Calculated properties

When Zn3CdS3Se (No. 38) is calculated with Stillinger-Weber (force field), the cell volume V is 349.0 Å³ and the number of formula units Z is 2.
When ZrBeB (No. 187) is calculated with r²SCAN+rVV10, the cell volume (3 atoms) is 35.10 Å³.
When Sn4HgS5 (No. 166) is calculated with PBEsol, the unit cell volume (hexagonal axes, Z = 3) is 690.3 Å³.
When Mg3Rh2Sb4 (No. 146) is calculated with r²SCAN+rVV10, the cell volume (hexagonal axes) is 1210 Å³ and the number of formula units Z is 6.
When Mg3ZnSe4 (P-43m) is calculated with HSEsol, the conventional cell volume is 199.7 Å³ and the number of formula units Z is 1.
We ran HSE06 on Cu6TaNbS8 (P-4m2) and found that its volume of the conventional unit cell is 346.1 Å³, its number of formula units Z is 1 and its volume per atom is 21.63 Å³.
When 4H-copper (No. 194) is calculated with PBE, the cell volume V (4 atoms) is 47.44 Å³.
We ran r²SCAN on KBaAl4Si4 (No. 123) and found that its cell volume V (Z = 1) is 235.0 Å³ and its volume per atom is 23.50 Å³.
When AgSb2F12 (P-1) is calculated with r²SCAN+rVV10, the cell volume V (15 atoms) is 205.1 Å³.
We ran optB88-vdW on CdAlH5 (No. 71) and found that its unit cell volume (14 atoms) is 153.5 Å³.
When 15R-carborundum (No. 160) is calculated with non-SCC DFTB (tight binding), the cell volume V (hexagonal axes) is 316.3 Å³, the number of atoms in the cell is 30 and the volume per atom is 10.54 Å³.
When Sr16Ag2Zr3Ti11O48 (P1) is calculated with r²SCANh, the unit cell volume is 988.0 Å³, the number of formula units Z is 1 and the volume per atom is 12.35 Å³.